According to PBEsol, BaSr<sub>2</sub>NbSn<sub>2</sub>O<sub>9</sub> [P3m1] has a volume of the conventional unit cell of 209.5 Å³ and a number of formula units Z of 1.

According to PBE+D3(BJ), Janus SnSSe [P3m1] has a volume of the unit cell (3 atoms) of 72.13 Å³ and a volume per atom of 24.04 Å³.

According to r²SCAN, wittichenite (BiCu<sub>3</sub>S<sub>3</sub>) has a volume of the conventional unit cell (Z = 4) of 537.9 Å³.

According to SevenNet-l3i5 (machine-learned potential), ideal β-cristobalite SiO<sub>2</sub> has a cell volume of 415.0 Å³ and a number of formula units Z of 8.

According to PET-OMat-S (machine-learned potential), TiVMo<sub>2</sub>N<sub>4</sub> [P-6m2] has a unit-cell volume of 76.70 Å³, a number of atoms in the cell of 8 and a volume per atom of 9.587 Å³.

According to PBEsol, delta1-MoN has a unit cell volume (Z = 1) of 19.76 Å³.

At the r²SCAN+rVV10 level, chalcopyrite LiInTe<sub>2</sub> shows a unit cell volume (Z = 4) of 522.6 Å³ and a volume per atom of 32.66 Å³.

At the PET-OMat-S (machine-learned potential) level, La5YAu4In2 [I4mm] shows a volume of the conventional unit cell of 665.5 Å³ and a number of formula units Z of 2.

At the r²SCAN+D3(BJ)-ATM level, TiTaSe [P4/nmm] shows a cell volume V (Z = 2) of 110.6 Å³.

At the PBEsol level, TiMoN<sub>2</sub> [P-3m1] shows a unit cell volume (Z = 1) of 38.45 Å³.

At the r²SCAN level, Pd<sub>8</sub>Sn [I4/mmm] shows a unit cell volume of 276.5 Å³, a number of atoms in the cell of 18 and a volume per atom of 15.36 Å³.

According to PBEsol, pyrite-type RuS<sub>2</sub> has a cell volume of 173.8 Å³ and a number of formula units Z of 4.